La₂Sc₂CBi₂ (I4/mmm, #139) by r2SCAN+rVV10 => incompressibility 72 GPa